First-principles data

formula; space group; theory; remark; result
Li2ZnNb2O7; I4/mmm; MACE-MPA-0 (machine-learned potential); -; "conventional cell volume 296.5 Å³; number of formula units Z 2; volume per atom 12.35 Å³"
BiRuSiO5; C2/c; DFT (r2SCAN); -; "conventional cell volume 383.0 Å³; number of atoms in the cell 32"
MnNiPdSe6; P312; r2SCAN+rVV10; not the ground state; "conventional cell volume 177.5 Å³; number of atoms in the cell 9"
YInAl6O12; P1; DFT-PBE; -; "conventional cell volume 222.0 Å³; number of atoms in the cell 20"
Zr3S4Se2; C2/m; rVV10; -; "conventional cell volume (18 atoms) 436.2 Å³; volume per atom 24.23 Å³"
SnSi7; Amm2; CHGNet 0.3.0 (machine-learned potential); -; "conventional cell volume 355.5 Å³; number of formula units Z 2"
MgSiAsP; I212121; WC; -; conventional cell volume (Z = 4) 355.9 Å³
La4Zn4Mg3In; Pm; hybrid DFT (HSE06); -; conventional cell volume (Z = 1) 308.5 Å³
TlO4Cl; F-43m; MACE-MPA-0 (machine-learned potential); -; "conventional cell volume 461.3 Å³; number of atoms in the cell 24; volume per atom 19.22 Å³"
ZrNi4Be; P6/mmm; DFT (r2SCAN); -; "conventional cell volume (Z = 2) 142.7 Å³; volume per atom 11.89 Å³"
Sr2CdAs2; Cmc21; optB86b-vdW; -; "conventional cell volume (Z = 4) 568.2 Å³; volume per atom 28.41 Å³"
ScIn4GaN6; C2/m; MACE-MPA-0 (machine-learned potential); -; "conventional cell volume (24 atoms) 294.3 Å³; volume per atom 12.26 Å³"
Dy15Mg2I16Cl31; P1; optB86b-vdW; -; "conventional cell volume 2157 Å³; number of formula units Z 1"
Fr2KAuF6; Fm-3m; DFT (r2SCAN); -; conventional cell volume (40 atoms) 818.4 Å³
MgZnTe2; P3m1; DFT-PBEsol; -; "conventional cell volume 366.5 Å³; number of formula units Z 3; volume per atom 30.54 Å³"
MoGaB4; Immm; PET-OMat-S (machine-learned potential); -; "conventional cell volume 108.4 Å³; number of atoms in the cell 12; volume per atom 9.036 Å³"
4H-CdBr2; -; HSE06+D3; -; "conventional cell volume 168.1 Å³; number of formula units Z 2"
CsNaGa2H8; R-3; DFT (r2SCAN); -; "conventional cell volume (hexagonal axes) 599.8 Å³; number of atoms in the cell 36"
SnTi3Se8; P-4; BLYP; doubtful: it relaxed to a cell whose proportions differ from the given one's by over 8%; "conventional cell volume (12 atoms) 437.5 Å³; volume per atom 36.46 Å³"
NaGdRe4O16·4H2O; P-4n2; r2SCAN+rVV10; -; "conventional cell volume 852.0 Å³; number of formula units Z 2"
BiAlSb2Te6; R3m; optB88-vdW; -; "conventional cell volume (hexagonal axes) 999.1 Å³; number of formula units Z 3; volume per atom 33.30 Å³"
Ba2FeTaO6; Fm-3m; DFT (r2SCAN); not the ground state; "conventional cell volume (Z = 4) 534.6 Å³; volume per atom 13.37 Å³"
HfCu; P4mm; DFT (r2SCAN); -; "conventional cell volume (6 atoms) 100.4 Å³; volume per atom 16.74 Å³"
In4CN3; Pm-3m; PET-MAD-S 1.6 (machine-learned potential); -; "conventional cell volume (8 atoms) 103.0 Å³; volume per atom 12.88 Å³"
MgCeCu2; P63/mmc; MACE-MPA-0 (machine-learned potential); -; "conventional cell volume (Z = 2) 159.5 Å³; volume per atom 19.94 Å³"
Ra3U2N6; I4/mmm; DFT (r2SCAN); -; "conventional cell volume 439.8 Å³; number of atoms in the cell 22"
SiC; P3m1; r2SCAN-L; -; "conventional cell volume 103.3 Å³; number of formula units Z 5; volume per atom 10.33 Å³"
MoZn6; Fm-3m; DFT (r2SCAN); -; conventional cell volume (Z = 4) 442.4 Å³
Sr2HfNbO6; P4/mmm; SevenNet-0 (machine-learned potential); -; conventional cell volume (10 atoms) 139.7 Å³
Ge2SSe; P21/c; DFT (LDA); -; "conventional cell volume (16 atoms) 327.7 Å³; volume per atom 20.48 Å³"
Ge3SSeTe4; P3m1; rVV10; -; "conventional cell volume 248.6 Å³; number of atoms in the cell 9"
SrPtAl2; R-3m; DFT (r2SCAN); -; "conventional cell volume (hexagonal axes, 12 atoms) 276.4 Å³; volume per atom 23.03 Å³"